Crystal	Symmetry	Functional	Result
Hg5Se4Te	I-4m2	r2SCAN+rVV10	cell volume V 606.8 Å³; number of formula units Z 2
TaNb₃N₄	P6₃/mmc, #194	r2SCAN	unit cell volume 170.2 Å³; number of formula units Z 2